Computed values

SnZnSSe (space group No. 160) was studied in GGA-PBEsol, where its conventional cell volume (hexagonal axes, 12 atoms) equals 324.5 Å³ and its volume per atom equals 27.04 Å³.
CaLa2InO (space group No. 123) was studied in r2SCAN+rVV10, where its conventional cell volume (Z = 1) equals 124.9 Å³.